LiSiF5 (P-1) by r2SCAN+rVV10 → density 2.98 g/cc, energy relative to competing phases 31 meV atom⁻¹, cohesive energy E_c 4.94 eV/atom
amorphous Si41Al38Ca21 oxide by r2SCAN+rVV10 (remark: a learned potential made the glass) → density 2.75 g/cc
Ta0.39Ti0.33Zr0.28O2.2 glass by r2SCAN+rVV10 (remark: a learned potential made the glass) → density 6.163 g/cc, Young's modulus E 113.854 GPa, average cation CN 5.941, mean bond distance 2.016 Å, energy of formation from the elements -3.278 eV/atom
TiW3B4 (Amm2) by r2SCAN → density 12.99 g/cc, energy relative to competing phases 5 meV atom⁻¹, cohesive energy E_c 7.27 eV/atom, electronic DOS g(E_F) 0.40 per eV per atom
Si0.67Nb0.21Zr0.12O2.1 glass by r2SCAN+rVV10 (remark: a learned potential made the glass) → density 2.923 g/cc, Young's modulus E 56.841 GPa, average cation CN 4.356, mean bond distance 1.749 Å, energy of formation from the elements -2.996 eV/atom
amorphous As41Ge24Te27Se8 by r2SCAN+rVV10 (remark: a learned potential made the glass) → density 5.02 g/cc
orthorhombic La8MnIr24Ga15 (Cmm2, No. 35) by r2SCAN → density 13.38 g/cc, energy relative to competing phases 6 meV atom⁻¹, cohesive energy E_c 5.91 eV/atom, electronic DOS g(E_F) 0.59 per eV per atom
tetragonal LaTiN2 (P4/nmm, No. 129) by r2SCAN+rVV10 → density 6.26 g/cc, energy relative to competing phases 60 meV atom⁻¹, cohesive energy E_c 6.43 eV/atom, electronic DOS g(E_F) 0.32 per eV per atom